Computed values

| Compound | Space group | Method | Result |
|---|---|---|---|
| ScHfAl | #194 | r2SCAN | Sc 3d electron count per atom (filled states) 1.9; EF-referenced center of mass of the occupied Sc 3d partial DOS -1.45 eV; Hf 5d electron count per atom (filled states) 3.0; EF-referenced center of mass of the occupied Hf 5d partial DOS -1.51 eV; Al 3p electron count per atom (filled states) 2.6; EF-referenced center of mass of the occupied Al 3p partial DOS -2.06 eV |
| LaCuHf2N4 | #63 | r2SCAN | effective mass of electrons 0.85 mₑ |